Within SevenNet-l3i5 (machine-learned potential), SnCSiO6 [P2, No. 3] is found to have a unit cell volume (Z = 1) of 122.1 Å³.
CsMnFeCl6 [P312, No. 149] was studied in r2SCAN+U+rVV10, where its cell volume (9 atoms) equals 274.1 Å³.
InCrCN [P4/mmm, No. 123] was studied in DFT (PBE), where its unit cell volume equals 46.56 Å³ and its number of formula units Z equals 1.
Within vdW-DF2, manganese metasilicate [R-3, No. 148] is found to have a volume of the unit cell (hexagonal axes, Z = 6) of 303.6 Å³.
Within r2SCAN meta-GGA, Ba2SrGe12O27 [C2, No. 5] is found to have a unit cell volume (Z = 2) of 1102 Å³.
Ag2Cu [Fmmm, No. 69] was studied in EAM (force field), where its conventional cell volume equals 550.5 Å³ and its number of formula units Z equals 12.
ordered Na0.5Li0.5MnCl3 [R3, No. 146] was studied in DFT-LDA, where its volume of the unit cell (hexagonal axes, 30 atoms) equals 598.0 Å³.
CeNi4Al [Cmmm, No. 65] was studied in r2SCAN meta-GGA, where its volume of the unit cell equals 168.5 Å³ and its number of formula units Z equals 2.
La4CoFeTi2Ge2N6 [P-4m2, No. 115] was studied in DFT (PBEsol), where its unit-cell volume equals 243.0 Å³ and its number of formula units Z equals 1.
Zr2Nb2C3 [C2/m, No. 12] was studied in r2SCAN meta-GGA, where its unit-cell volume equals 193.2 Å³, its number of formula units Z equals 2 and its volume per atom equals 13.80 Å³.
cadmium pyrotantalate [C2/m, No. 12] was studied in DFT (PBEsol), where its unit-cell volume (Z = 2) equals 340.7 Å³.
MnNiAs [P42/mmc, No. 131] was studied in r2SCAN meta-GGA, where its cell volume (Z = 2) equals 89.46 Å³.
SrAg2Al3 [P6/mmm, No. 191] was studied in HSE06 hybrid DFT, where its unit cell volume (6 atoms) equals 122.5 Å³.
Within DFT (PBEsol), Co4Ag3 [R-3m, No. 166] is found to have a unit cell volume (hexagonal axes, 21 atoms) of 278.3 Å³.
InCl [Cmcm] was studied in r2SCAN meta-GGA, where its unit cell volume equals 236.1 Å³, its number of atoms in the cell equals 8 and its volume per atom equals 29.51 Å³.
C6H18CaN2O7 [C2/c] was studied in r2SCAN+rVV10, where its unit cell volume equals 1134 Å³ and its number of formula units Z equals 4.
CdSnZnO3 [Pmm2] was studied in r2SCAN meta-GGA, where its cell volume V equals 208.3 Å³ and its number of atoms in the cell equals 12.
TaNbMo3 [Cm] was studied in PET-MAD-S 1.6 (machine-learned potential), where its unit cell volume (Z = 2) equals 166.0 Å³ and its volume per atom equals 16.60 Å³.
Within r2SCAN meta-GGA, TiGeO4 [F-43m, No. 216] is found to have a unit cell volume of 550.8 Å³ and a number of formula units Z of 4.
NaLi2BeAlS4 [Cc] was studied in r2SCANh, where its conventional cell volume equals 629.6 Å³ and its number of atoms in the cell equals 36.
Within DFT (PBEsol), A15 V3Pd is found to have a unit-cell volume of 107.2 Å³ and a number of atoms in the cell of 8.
VFe2Pb3 [Cmmm, No. 65] was studied in r2SCAN meta-GGA, where its volume of the conventional unit cell (Z = 2) equals 252.1 Å³ and its volume per atom equals 21.01 Å³.
Mo3ZrN4 [P-6m2] was studied in SevenNet-0 (machine-learned potential), where its unit cell volume equals 85.97 Å³, its number of formula units Z equals 1 and its volume per atom equals 10.75 Å³.
Ga4In2As5Sb [P3m1, No. 156] was studied in GFN1-xTB (tight binding), where its volume of the conventional unit cell (Z = 1) equals 306.7 Å³ and its volume per atom equals 25.56 Å³.
TaRh2Zn [Fm-3m] was studied in rev-vdW-DF2, where its unit cell volume (16 atoms) equals 234.5 Å³.
Within PET-OMat-S (machine-learned potential), Sc2N [P63mc] is found to have a unit cell volume (Z = 2) of 97.31 Å³.
Within DFT (PBEsol), Co5GeSi4 [P4/m, No. 83] is found to have a unit-cell volume of 107.9 Å³, a number of formula units Z of 1 and a volume per atom of 10.79 Å³.
Within r2SCAN meta-GGA, BaCuOsO5 [C2/c, No. 15] is found to have a unit cell volume (32 atoms) of 437.1 Å³ and a volume per atom of 13.66 Å³.
Within HSE06 hybrid DFT, ordered MgSn0.5Ge0.5N2 [Pc, No. 7] is found to have a volume of the unit cell of 203.5 Å³, a number of atoms in the cell of 16 and a volume per atom of 12.72 Å³.
Within r2SCAN+rVV10, SnSSe [P-3m1] is found to have a unit-cell volume (Z = 2) of 148.2 Å³.
Cr3O8 [C2/m, No. 12] was studied in r2SCAN+U+rVV10, where its unit-cell volume (Z = 2) equals 273.0 Å³.
mercury sulfide [P63mc, No. 186] was studied in SevenNet-l3i5 (machine-learned potential), where its unit cell volume equals 541.8 Å³, its number of formula units Z equals 10 and its volume per atom equals 27.09 Å³.